r2SCAN+U run on perovskite O3TiY (Pnma) finished: Pugh's ductility index (B/G) = 2.46, speed of longitudinal sound waves = 7.41 km/s, transverse speed of sound = 3.80 km/s, average sound velocity = 4.26 km/s, Debye temp. = 560 K, theoretical minimum κL = 1.6 W/(m K)
r2SCAN run on indium tin silicide (In2Sn3Si2) (Pm) finished: density = 5.31 g/cm^3, signed distance to the hull of all other phases (positive above) = 80 meV atom⁻¹, cohesive energy of the solid = 3.34 eV/atom, total density of states (TDOS) at EF = 0.16 per eV per atom
r2SCAN run on strontium iridium oxide (Sr3IrO6) (R-3) finished: Weiss temperature = -95 K
HSE06 + SOC run on AsGeP (P21), negative charge carriers (e⁻) finished: peak relaxation-time-normalized power factor at room temperature = 8.6 ×10¹⁰ W/(m K² s), peak relaxation-time-normalized power factor at 600 K = 25 ×10¹⁰ W/(m K² s), peak relaxation-time-normalized power factor at 900 K = 52 ×10¹⁰ W/(m K² s)
r2SCAN run on indium oxide (In3O5) (P3) finished: density = 6.87 g/cm^3, signed distance to the hull of all other phases (positive above) = 105 meV atom⁻¹, cohesive energy of the solid = 4.31 eV/atom, total density of states (TDOS) at EF = 0.06 per eV per atom
r2SCAN run on CrIr5P (P4/mmm) finished: first-neighbor distance r(Ir–P) = 2.40 Å, first-neighbor distance r(Cr–Ir) = 2.69 Å, nearest-neighbour Ir–Ir distance = 2.69 Å
r2SCAN run on magnesium nickel nitride (Mg2Ni6N) (Fm-3m) finished: saturation magnetic polarisation Js = 0.092 T, spin polarization of the density of states at the Fermi level = 52 %
r2SCAN+rVV10 run on YbHg(111) [Pm-3m] deposited on BaMg2P2(0001) [P-3m1] (remark: this method failed a lab check: work of separation) finished: work of separation W_sep = 1.01 J/m2
SevenNet-0+D3(BJ) (machine-learned potential) run on Sr6SnSiNF (F-43m) finished: Hill shear modulus = 18.25 GPa, Young's modulus E in the Hill approximation = 46.61 GPa, elastic stiffness c11 = 62.65 GPa, elastic stiffness c12 = 20.88 GPa, elastic stiffness c44 = 16.68 GPa, Voigt-Reuss-Hill Poisson ratio ν_VRH = 0.277
MS1 run on RbN3 (P4/mmm) finished: calculated lowest direct band-gap energy E_dir = 4.255 eV
r2SCAN+rVV10 run on CrNaP2Se6 (C2) finished: sodium electric field gradient (Vzz) = -0.098 ×10²¹ V/m², (Vxx − Vyy)/Vzz at the Na site = 0.84, magnitude of e²qQ/h at the Na site = 0.247 MHz, highest Na NQR frequency = 0.137 MHz, chromium electric field gradient (Vzz) = -0.31 ×10²¹ V/m², (Vxx − Vyy)/Vzz at the Cr site = 0.52
PBEsol run on uranium iridium germanide (UIr2Ge2) (P4/nmm) (remark: not the ground state) finished: volume per atom = 17.3 A^3/atom
r2SCAN+U run on nickel indium tin oxide (NiIn2SnO6) (R3), at 300 K finished: 50% quantile of the κL-weighted phonon frequency distribution for a 100 nm grain size = 83 cm⁻¹, 90% quantile of the κL-weighted phonon frequency distribution for a 100 nm grain size = 204 cm⁻¹
r2SCAN run on Mg-Ag-In compound Mg4AgIn2 (Cmmm) finished: ρ × λ (worst axis) = 16.8 ×10⁻¹⁶ Ω m²
r2SCAN run on Zn-In-Ga compound Zn2InGa4 (Immm) finished: 3d-projected electron count per Zn site in the occupied bands = 10, band center ε_3d − EF of occupied Zn states = -7.78 eV, 5s-projected electron count per In site in the occupied bands = 1.3, band center ε_5s − EF of occupied In states = -4.12 eV, 5p-projected electron count per In site in the occupied bands = 1.5, band center ε_5p − EF of occupied In states = -4.61 eV
r2SCAN, at 300 K with vibrations run on Pd-Tl compound Pd2Tl (Pnma) finished: mean atomic volume at room temperature (r²SCAN, lattice vibrations included) = 17.64 A^3/atom
r2SCAN+rVV10 run on ruthenium(0001) [P63/mmc] deposited on ditellurium pentoxide (001) [P21] finished: closest atomic contact across the interface = 2.03 Å, dipole potential step across the interface = -0.786 eV
r2SCAN run on sodium manganese tin sulfide (Na2Mn2SnS6) (C2/m) finished: mean Mn spin moment together with the spin it induces in its surroundings = 3.94 μ_B
r2SCAN+rVV10 run on FrGdTe4 (P4/nbm) finished: nearest-neighbour Te–Te distance = 2.80 Å, first-neighbor distance r(Gd–Te) = 3.22 Å, first-neighbor distance r(Fr–Te) = 3.97 Å
r2SCAN run on VCrRuAl (F-43m) finished: V 3d contribution to N(EF) in states per eV per V atom = 0.66, Cr 3d contribution to N(EF) in states per eV per Cr atom = 0.75, Ru 4d contribution to N(EF) in states per eV per Ru atom = 0.46, Al 3p contribution to N(EF) in states per eV per Al atom = 0.10
LDA run on Zr-Co compound ZrCo5 (F-43m) finished: electronic density of states near the Fermi level (within about 0.4 eV) = 1.470 states/eV per atom, spin polarization near EF = -58.15 %, largest single-site spin moment (m_max) = 1.596 μ_B
TM run on Y-Zr-Li compound YZrLi2 (Fm-3m) finished: electronic density of states near the Fermi level (within about 0.2 eV) = 1.326 states/eV per atom, Fermi velocity averaged over the Fermi surface = 2.321 10⁵ m/s
HSE06 run on Ga2(TeO3)3·3H2O (R3c) finished: calculated energy band gap = 5.30 eV
r2SCAN run on ZrIr (Cmcm), (010) surface, ending in Zr over Ir finished: work function φ = 3.84 eV
r2SCAN run on tin telluride (Sn5Te6) (R-3m) finished: formation energy of the most stable exchange antisite pair = 1.20 eV
r2SCAN run on strontium calcium tin nitride (Sr2Ca5Sn3N2) (Cmmm) finished: 5s-projected electron count per Sn site in the occupied bands = 1.7, band center ε_5s − EF of occupied Sn states = -7.13 eV, 5p-projected electron count per Sn site in the occupied bands = 3.8, band center ε_5p − EF of occupied Sn states = -1.81 eV, 2p-projected electron count per N site in the occupied bands = 4.9, band center ε_2p − EF of occupied N states = -2.00 eV
a dielectric-dependent hybrid + SOC run on interface of Ba0.5Pb0.5Sn0.5Ge0.5O3 with lanthanum indate on a (001) LaScO3 substrate (remark: this method failed a lab check: barrier for electrons) finished: CBM of the second layer relative to the first layer = 3.249 eV
r2SCAN+rVV10 run on Sr3AsP (P21/c) (remark: without LO-TO splitting) finished: maximum zone-center phonon frequency (no LO-TO splitting) = 263 cm⁻¹
r2SCAN run on CaCl3F12 (R3c) finished: magnitude of e²qQ/h at the Cl site = 128 MHz, highest Cl NQR frequency = 63.8 MHz
r2SCAN+rVV10 run on BaF4Sb4Se8Sr3 (P1) finished: compression modulus = 28 GPa
r2SCAN + SOC run on half-Heusler NbIrGe (F-43m), holes (remark: The undoped crystal's own electrons and holes change the coefficient by 10 μV/K or more up to 10¹⁹ per cm³ at 900 K, and the second set's often at heavier doping and lower temperature too. Those values hang on the gap, and on giving electrons and holes the same relaxation time. HSE06 gives these bands a gap of 1.27 eV) finished: absolute Seebeck coefficient S(T = 900 K) at doping level N = 1e+18 cm⁻³ = 18 μV/K, absolute Seebeck coefficient S(T = 900 K) at doping level N = 1e+19 cm⁻³ = 565 μV/K, absolute Seebeck coefficient S(T = 900 K) at doping level N = 1e+20 cm⁻³ = 415 μV/K, absolute Seebeck coefficient S(T = 900 K) at doping level N = 1e+21 cm⁻³ = 228 μV/K
r2SCAN run on sodium magnesium bromide (NaMgBr3) (Pnma) finished: compression modulus = 29 GPa